DFT results

DFT-r2SCAN predicts that LaAuGa2Al4 intermetallic (P4/mmm) has a modulus of rigidity of 53.3 GPa, a Young's modulus of elasticity of 134 GPa, a transverse contraction ratio of 0.25, a D_calc of 6.24 g/cc, a bulk modulus (K) of 90.8 GPa and a universal anisotropy index A^U of 0.19.
r2SCAN+rVV10 predicts that the terbium monotelluride (100) (Fm-3m)/Nb3Si2(100) (P4/mbm) interface, coincidence cell 2 has a work of separation W_sep of 1.71 J/m², a shortest film–substrate distance of 2.73 Å and a work function of TbTe minus that of Nb3Si2 of 0.0139 eV.
r2SCAN+rVV10 predicts that Ba2Cu2ThSe5 (C2/m) (at 300 K) has a phonon frequency below which 50% of the heat is carried of 36 cm⁻¹ and a phonon frequency below which 90% of the heat is carried of 69 cm⁻¹.
DFT-PBEsol predicts that the (0001) surface of Pr2Ir3Al intermetallic (P6_3/mmc) has a surface energy γ of 1.7 J/m².